Calculated properties

| Compound | Theory | Interface energy [J/m^2] |
|---|---|---|
| ZrW2 on ZnO(10-10) | DFT-r2SCAN | -1.94 |
| In2AsP (110)/Er interface | DFT-r2SCAN | -4.01 |
| HfSi on Si(001), with segregated Ca | DFT-r2SCAN | 1.46 |
| ZnS (001)/NbRh3 interface | DFT-r2SCAN | 0.86 |
| ZnS (001)/Cd interface | DFT-r2SCAN | 0.20 |
| Ca on Ge(111) | DFT-r2SCAN | -2.27 |
| AlGaAs2 (110)/AuAl2 interface | DFT-r2SCAN | 0.83 |
| Ti on GaN(0001) | DFT-r2SCAN | -5.37 |
| VNi2 on 4H-SiC(0001) | DFT-r2SCAN | 1.43 |
| BeTe (001)/HfNi2Ga interface | DFT-r2SCAN | 0.61 |
| Si (100)/Pt2Si interface, with interfacial La | DFT-r2SCAN | 0.10 |
| ErH2 on AlGaSb2(110) | DFT-r2SCAN | 0.58 |
| InGaP2 (110)/ScPt3 interface | DFT-r2SCAN | 0.22 |
| PtAl2 on InGaP2(110) | DFT-r2SCAN | 0.87 |
| 4H-SiC (000-1)/LaNi5 interface | DFT-r2SCAN | 1.12 |
| c-BN (110)/Ti3AlC2 interface | DFT-r2SCAN | 0.99 |
| Hf2Ga on 6H-SiC(0001) | DFT-r2SCAN | 0.97 |
| Ga2AsSb (001)/MoP interface | DFT-r2SCAN | 1.15 |
| GaN (000-1)/ErAu2 interface | DFT-r2SCAN | 0.97 |
| Er3Si5 on diamond(001) | DFT-r2SCAN | 3.58 |
| InGaAs2 (001)/LaSi2 interface | DFT-r2SCAN | -0.47 |
| Ni3Sn4 on Ga2AsSb(001) | DFT-r2SCAN | 0.71 |
| Ba on Si(001) | DFT-r2SCAN | -0.45 |
| β-Ga2O3 (001)/TaCr2 interface | DFT-r2SCAN | 0.58 |